Calculated properties

| Formula | Symmetry | Theory | Result |
|---|---|---|---|
| tetragonal In5Pd | P4/mmm, no. 123 | HSE06 | conventional cell volume (Z = 1) 151.7 Å³ |
| SiTe2 | P63/mmc | LDA+SOC | conventional cell volume (Z = 2) 150.9 Å³ |
| Nd2Ti2O7 | P21 | PBE | conventional cell volume 559.2 Å³; number of atoms in the cell 44 |
| Sn2CuO3 | Cmm2 | r2SCAN | conventional cell volume (Z = 4) 412.6 Å³ |